{"compound": "Mg2BeSi3N6", "space_group": "P1, #1", "method": "G0W0 with the Bethe-Salpeter equation (from r2SCAN)", "energy of the lowest direct exciton by G0W0 and the Bethe-Salpeter equation [eV]": 6.57, "calculated binding energy of the exciton that the optical gap counts [eV]": 0.34}